First-principles data

With DFT-r2SCAN, we obtain for Ga3BN4 (space group Cm) a volume of the conventional unit cell (Z = 2) of 158.9 Å³. With DFT-r2SCAN, we obtain for ZrNbMoN3 (space group P6_322) a volume of the conventional unit cell (12 atoms) of 132.1 Å³. Calculations on NaSnSi (space group P4/nmm) with DFT-PBEsol yield a volume of the conventional unit cell of 156.7 Å³ and a number of formula units Z of 2. Calculations on ordered Sn0.125Si0.375Ge0.5 (space group Amm2) with GFN1-xTB (tight binding) yield a volume of the conventional unit cell (16 atoms) of 386.2 Å³. With MACE-MPA-0 (machine-learned potential), we obtain for La2MnGa6 (space group Fm-3m) a volume of the conventional unit cell of 731.1 Å³ and a number of atoms in the cell of 36. Calculations on CoPtNi4 (space group Pm) with DFT-r2SCAN yield a volume of the conventional unit cell (6 atoms) of 69.42 Å³. With DFT-PBE, we obtain for NiCr2Te4 (space group C2/m) a volume of the conventional unit cell of 317.9 Å³ and a number of formula units Z of 2. With MACE-MPA-0 (machine-learned potential), we obtain for AlGaAsSb (space group Cc) a volume of the conventional unit cell (16 atoms) of 423.2 Å³. With SevenNet-0 (machine-learned potential), we obtain for InMoW2Se3 (space group P21/m) a volume of the conventional unit cell of 313.5 Å³ and a number of atoms in the cell of 14. Calculations on Pd2PtAu9 (space group P4/mmm) with DFT-r2SCAN yield a volume of the conventional unit cell (Z = 1) of 202.3 Å³. With GAM, we obtain for Ta3In (space group P4/mmm) a volume of the conventional unit cell of 75.90 Å³ and a number of formula units Z of 1. With DFT-r2SCAN, we obtain for Sr5SnSe6 (space group C2/m) a volume of the conventional unit cell of 731.4 Å³ and a number of formula units Z of 2. With r2SCAN+rVV10, we obtain for Sn5Te4 (space group P3m1) a volume of the conventional unit cell of 2316 Å³ and a number of formula units Z of 8. Calculations on Na12Mg8GeTe12 (space group Im-3) with DFT-r2SCAN yield a volume of the conventional unit cell of 1954 Å³ and a number of formula units Z of 2. Calculations on LuFeSi (space group P4/nmm) with DFT-PBEsol yield a volume of the conventional unit cell of 96.97 Å³ and a number of formula units Z of 2. Calculations on Ba2ZnF6 (space group I4/mmm) with PET-OMAD-S+D3(BJ) (machine-learned potential) yield a volume of the conventional unit cell (Z = 2) of 262.0 Å³ and a volume per atom of 14.56 Å³.